With r²SCAN, we obtain for SrBi6O4(PO4)4 in P-1 a C44 of 51.4 GPa, a C55 of 41.7 GPa, a C66 of 30.3 GPa, a C14 of -1.0 GPa, a C15 of -22.7 GPa and a C16 of -5.6 GPa.
Calculations on YP5O14 in Pnma, #62 with r²SCAN yield a C11 of 143 GPa, a C12 of 57.5 GPa, a C13 of 35.8 GPa, a C22 of 153 GPa, a C23 of 56.9 GPa and a C33 of 86.6 GPa.
With r²SCAN, we obtain for TiIr2Cu in P4/mmm, #123 a C11 of 380 GPa, a C12 of 188 GPa, a C13 of 217 GPa, a C33 of 335 GPa, a C44 of 145 GPa and a C66 of 159 GPa.
Calculations on V5W5Cr2 in C2/m, #12 with r²SCAN yield a C44 of 126 GPa, a C55 of 69.5 GPa, a C66 of 79.2 GPa, a C15 of -1.4 GPa, a C25 of -3.9 GPa and a C35 of 3.7 GPa.
Calculations on CuCr2O6 in P-1, #2 with r2SCAN+U yield a C45 of 6.3 GPa, a C46 of -0.2 GPa and a C56 of -6.7 GPa.
Calculations on VFe2Pd9 in P4/mmm, #123 with r²SCAN yield a C11 of 250 GPa, a C12 of 158 GPa, a C13 of 155 GPa, a C33 of 249 GPa, a C44 of 105 GPa and a C66 of 107 GPa.
With r²SCAN, we obtain for CrAl6 in Cmcm a C11 of 207 GPa, a C12 of 43.4 GPa, a C13 of 46.2 GPa, a C22 of 164 GPa, a C23 of 69.5 GPa and a C33 of 142 GPa.
With r2SCAN+rVV10, we obtain for GeAs4Te7 in P-3m1, #164 a C11 of 100 GPa, a C12 of 21.9 GPa, a C13 of 22.5 GPa, a C33 of 37.6 GPa, a C44 of 25.8 GPa and a C14 of 13.1 GPa.
Calculations on Na3U2TiN6 in C2/m, #12 with r²SCAN yield a C11 of 275 GPa, a C12 of 153 GPa, a C13 of 30.8 GPa, a C22 of 275 GPa, a C23 of 30.3 GPa and a C33 of 139 GPa.
Calculations on Y5Cu4In in P4/mmm, #123 with r²SCAN yield a C11 of 115 GPa, a C12 of 46.8 GPa, a C13 of 52.8 GPa, a C33 of 113 GPa, a C44 of 38.3 GPa and a C66 of 37.5 GPa.
Calculations on ZrTi2Pd4As4 in Pm, #6 with r²SCAN yield a C11 of 163 GPa, a C12 of 104 GPa, a C13 of 96.2 GPa, a C22 of 198 GPa, a C23 of 120 GPa and a C33 of 244 GPa.
With r²SCAN, we obtain for LaTaN2 in Pnma, #62 a C44 of 124 GPa, a C55 of 132 GPa and a C66 of 123 GPa.